{"formula": "Hf1 Ta2 Zn3", "sg": "P4/mmm", "xc": "HSEsol", "cell volume [Å³]": 96.92, "number of formula units Z": 1}
{"formula": "Pt2 Rh1 Sr3", "sg": "P63/mcm", "xc": "PBEsol", "cell volume [Å³]": 319.7, "number of formula units Z": 2}
{"formula": "Ru3 Ti2 Y1", "sg": "P4/mmm", "xc": "PET-OMat-S (machine-learned potential)", "cell volume [Å³]": 97.43, "number of atoms in the cell": 6, "volume per atom [Å³]": 16.24}
{"formula": "I2 Pb1", "sg": "Cmce", "xc": "rev-vdW-DF2", "cell volume (Z = 4) [Å³]": 519.1, "volume per atom [Å³]": 43.26}
{"formula": "Ba3 O9 Ta1 Ti2", "sg": "P-3m1", "xc": "r²SCAN", "cell volume [Å³]": 196.9, "number of formula units Z": 1, "volume per atom [Å³]": 13.13}
{"formula": "Ga1 N3 Sc2", "sg": "P21/m", "xc": "r²SCAN", "cell volume (12 atoms) [Å³]": 129.9, "volume per atom [Å³]": 10.82}
{"formula": "Co15 O28", "sg": "P-1", "xc": "r2SCAN+U", "cell volume [Å³]": 448.9, "number of atoms in the cell": 43}
{"formula": "Li4 Sb1", "sg": "I4/m", "xc": "r2SCAN+rVV10", "cell volume (10 atoms) [Å³]": 179.2}
{"formula": "Li1 O3 Ta1", "sg": "C2/m", "xc": "MACE-MPA-0 (machine-learned potential)", "cell volume (Z = 4) [Å³]": 250.8, "volume per atom [Å³]": 12.54}
{"formula": "Cl6 Pb1 Rb2", "sg": "P-3m1", "xc": "r²SCAN", "cell volume (9 atoms) [Å³]": 271.7}
{"formula": "O6 Ti1 Zr5", "sg": "P-6", "xc": "MACE-MPA-0 (machine-learned potential)", "cell volume [Å³]": 151.4, "number of atoms in the cell": 12}
{"formula": "Cu2 Hg1 O3", "sg": "R-3m", "xc": "HSE06", "cell volume (hexagonal axes, Z = 3) [Å³]": 210.6}
{"formula": "Ag1 As1 Ge1 P2 Si1", "sg": "P1", "xc": "PBEsol", "cell volume [Å³]": 248.7, "number of atoms in the cell": 12}
{"formula": "As4 Be1 Cd1 Si2", "sg": "I-4", "xc": "BLYP", "cell volume (Z = 2) [Å³]": 368.8}
{"formula": "Hf1 O5 Sc2", "sg": "Cmc21", "xc": "r²SCAN", "cell volume [Å³]": 427.8, "number of atoms in the cell": 32}
{"formula": "In3 Pd1 Sr3", "sg": "C2/m", "xc": "r²SCAN", "cell volume [Å³]": 877.5, "number of atoms in the cell": 28, "volume per atom [Å³]": 31.34}
{"formula": "Ag1 S2 Ta1", "sg": "P63mc", "xc": "r2SCAN+rVV10", "cell volume [Å³]": 142.6, "number of atoms in the cell": 8}
{"formula": "Ni3 Pd1", "sg": "C2/m", "xc": "MACE-MPA-0 (machine-learned potential)", "cell volume [Å³]": 194.0, "number of atoms in the cell": 16}
{"formula": "F4 Mo1 Rb1", "sg": "C2", "xc": "r²SCAN", "cell volume (24 atoms) [Å³]": 517.9}
{"formula": "Cu2 Sc1", "sg": "P6/mmm", "xc": "OFR2", "cell volume (Z = 1) [Å³]": 45.85}
{"formula": "Al1 Ga2 P3", "sg": "P3m1", "xc": "PBE", "cell volume (Z = 1) [Å³]": 125.3}
{"formula": "CrReOF5·4H2O", "sg": "P21", "xc": "r2SCAN+U+rVV10", "cell volume [Å³]": 346.8, "number of atoms in the cell": 40}
{"formula": "CoCu2Al3", "sg": "P4/mmm", "xc": "r²SCAN", "cell volume [Å³]": 74.40, "number of atoms in the cell": 6, "volume per atom [Å³]": 12.40}
{"formula": "As1 Ga2 N1", "sg": "P-4m2", "xc": "CAM-B3LYP+SOC", "cell volume [Å³]": 130.1, "number of atoms in the cell": 8, "volume per atom [Å³]": 16.27}